| crystal | symmetry | system | functional | remark | result |
|---|---|---|---|---|---|
| orthorhombic Al5Ti3 | No. 42 | - | PBEsol | - | lowest zone-center optical phonon frequency (negative if imaginary) 93.81 cm^-1 |
| GaAlBSb3 | Cm | P1 order with 57% unlike pairs | PET-OMat-S (machine-learned potential) | - | average volume per atom 25.8 Å3/atom |
| tetragonal Cd2PbF8 | No. 121 | - | r2SCAN | - | average volume per atom 13.8 Å3/atom |
| tetragonal BiPd2 | No. 139 | - | r2SCAN | - | real part of the relative permittivity at 633 nm -3.3; dielectric loss factor ε″ at 633 nm wavelength 16 |
| a-Ge36Sb16Si17Te31 | - | - | r2SCAN+rVV10 | a learned potential made the glass; this method failed its lab check; its conductivities tend to be low | kAF (T = 300 K) 0.163 W/m-K; thermal diffusivity coefficient at 300 K 0.124 mm²/s |
| trigonal CoAcIO6 | No. 149 | - | r2SCAN | - | magnitude of ms(Co) with SOC 2.57 μ_B |
| monoclinic Ta2Se3(10-1)/tetragonal MoO2(100) interface | - | - | r2SCAN+rVV10 | - | ideal work of separation 0.44 J m⁻²; shortest interfacial contact distance 2.24 Å; V_CPD -1.44 eV |
| rhombohedral Ba3NaSbO6 | No. 167 | neutral Na on the Ba site (Na_Ba), simulation box of 44 atoms | optPBE-vdW | - | net μ_spin per cell 0.982 μ_B; largest local spin magnetic moment μ_spin 0.052 μ_B |
| SrNbO2N | Ima2 | - | r2SCAN | - | powder d_eff 10.6 pm/V; maximum SHG coefficient d for parallel pump and harmonic polarizations 17.4 pm/V; nonlinear optical Miller delta δM 0.028 pm/V |
| AuAlGeTe4 | I-4 | temperature: 600, bands: hse06, carriers: holes, doping: 19 | AMSET without the carriers' screening of phonons (r2SCAN's bands fitted to HSE06's, with spin-orbit coupling) | - | μh (AMSET, 600 K) 78 cm²/Vs; μh (AMSET, 600 K, second-best axis) 82 cm²/Vs; fraction of hole scattering due to polar phonons in the pure crystal at 600 K 88 %; hole POP scattering rate at 600 K (undoped crystal) 39.0 per ps; AMSET-calculated mobility at 600 K for a hole concentration of 10¹⁹ cm⁻³ 55 cm²/Vs; p-type conductivity at p = 10¹⁹ cm⁻³ and 600 K (AMSET) 88 S/cm |
| monoclinic BiAu6PtBa2 | No. 12 | - | r2SCAN | - | enthalpy of formation -0.49 eV per atom |
| orthorhombic Pt3Ca2 | No. 64 | - | r2SCAN | - | plasma energy ħω_p 3.43 eV; rms Fermi velocity ⟨v_F²⟩^(1/2) 5.89 ×10⁵ m/s; product of electrical resistivity ρ and carrier mean free path λ 26.1 ×10⁻¹⁶ Ω m²; lowest plasma frequency ωp 2.27 eV; highest plasma frequency ωp in any direction 4.39 eV; resistivity × MFP along the best axis 17.4 ×10⁻¹⁶ Ω m² |
| Tl2CaP2O6 | R-3m | - | r2SCAN | - | average volume per atom 15.5 Å3/atom |
| VRu2Ir | Amm2 | - | r2SCAN | - | avg. Bader charge (V) 1.24 e; avg. Bader charge (Ru) -0.25 e; avg. Bader charge (Ir) -0.74 e |
| tetragonal Sc6Y2O | No. 139 | - | r2SCAN | - | Y 4d PDOS at EF (states/eV/Y atom) 0.99; Sc 3d PDOS at EF (states/eV/Sc atom) 1.24; O 2p PDOS at EF (states/eV/O atom) 0.025 |
| tetragonal ZnBeGe2N4 | No. 82 | - | r2SCAN | - | lowest zone-center optical phonon frequency (negative if imaginary) 201.9 cm^-1; directionally averaged lattice thermal conductivity κL at 300 K 49.77 W/m-K; lattice thermal conductivity κ⊥ (normal to c) at 300 K 47.17 W/m-K; c-axis κ_lat at 300 K 54.97 W/m-K; average lattice thermal conductivity of the isotopically pure crystal at 300 K 59.20 W/m-K |